{"formula": "Mg3NiO4", "sg": "Pm-3m", "xc": "r²SCAN+U", "cell volume V [Å³]": 74.16, "number of atoms in the cell": 8}
{"formula": "Ba2BeAs2", "sg": "Cmce", "xc": "r2SCAN meta-GGA", "cell volume V (20 atoms) [Å³]": 655.4, "volume per atom [Å³]": 32.77}
{"formula": "ScAlP2", "sg": "R3m", "xc": "DFT (PBE)", "cell volume V (hexagonal axes) [Å³]": 281.3, "number of formula units Z": 3, "volume per atom [Å³]": 23.44}
{"formula": "CaSc2O4 (calcium scandium oxide)", "sg": "Pnma", "xc": "PET-OMAD-S (machine-learned potential)", "cell volume V (28 atoms) [Å³]": 323.3}
{"formula": "LaAgZnGa2", "sg": "F222", "xc": "r2SCAN meta-GGA", "cell volume V [Å³]": 406.3, "number of formula units Z": 4}
{"formula": "ZrPt2SSe5", "sg": "P3m1", "xc": "r²SCAN+D3(BJ)", "cell volume V [Å³]": 198.6, "number of atoms in the cell": 9}
{"formula": "ZnPd2In", "sg": "Fm-3m", "xc": "r2SCAN meta-GGA", "cell volume V [Å³]": 253.1, "number of formula units Z": 4}
{"formula": "Al4PAs3", "sg": "Pm", "xc": "optPBE-vdW", "cell volume V [Å³]": 184.0, "number of formula units Z": 1, "volume per atom [Å³]": 23.01}
{"formula": "Zr3Se2Te4", "sg": "P-3m1", "xc": "r²SCAN+D3(BJ)", "cell volume V (9 atoms) [Å³]": 260.7}
{"formula": "Cs2TiS5", "sg": "P21", "xc": "r²SCAN+rVV10", "cell volume V (16 atoms) [Å³]": 495.5}
{"formula": "La2ZrS5", "sg": "Pnma", "xc": "r2SCAN meta-GGA", "cell volume V (32 atoms) [Å³]": 709.4, "volume per atom [Å³]": 22.17}
{"formula": "Ti2MoHg", "sg": "Fm-3m", "xc": "r²SCAN+rVV10", "cell volume V [Å³]": 266.1, "number of atoms in the cell": 16}
{"formula": "NaCl-type silver monofluoride", "xc": "PBE+D4", "cell volume V [Å³]": 122.0, "number of atoms in the cell": 8, "volume per atom [Å³]": 15.25}
{"formula": "Ba4Ca3ScSb4", "sg": "I-42m", "xc": "PET-OMat-S (machine-learned potential)", "cell volume V (24 atoms) [Å³]": 884.1}
{"formula": "defect chalcopyrite zinc gallium telluride", "xc": "DFT (PBEsol)", "cell volume V [Å³]": 414.3, "number of atoms in the cell": 14}
{"formula": "YCo2Si2", "sg": "I4/mmm", "xc": "r2SCAN meta-GGA", "cell volume V [Å³]": 144.3, "number of formula units Z": 2}
{"formula": "BiTaTe4", "sg": "Pmn21", "xc": "PBE+D3(BJ)", "cell volume V (12 atoms) [Å³]": 366.4}
{"formula": "LiNiO6Cl", "sg": "P312", "xc": "PET-OMAD-S (machine-learned potential)", "cell volume V [Å³]": 86.07, "number of formula units Z": 1}
{"formula": "BeCu3S4", "sg": "P-43m", "xc": "DFT (PBEsol)", "cell volume V (8 atoms) [Å³]": 128.9}
{"formula": "Mg4In2N", "sg": "I41/amd", "xc": "r2SCAN meta-GGA", "cell volume V (28 atoms) [Å³]": 505.7, "volume per atom [Å³]": 18.06}
{"formula": "AgSbTe2 (silver antimony ditelluride)", "sg": "C2/m", "xc": "r2SCAN meta-GGA", "cell volume V (Z = 2) [Å³]": 226.3}
{"formula": "CsSbO3", "sg": "Pm-3m", "xc": "MACE-MPA-0 (machine-learned potential)", "cell volume V (5 atoms) [Å³]": 73.51}
{"formula": "CoNiSi", "sg": "F-43m", "xc": "r2SCAN meta-GGA", "remark": "doubtful", "cell volume V [Å³]": 152.6, "number of formula units Z": 4}
{"formula": "Mg3Pb", "sg": "Pm-3m", "xc": "r2SCAN meta-GGA", "cell volume V (4 atoms) [Å³]": 92.36, "volume per atom [Å³]": 23.09}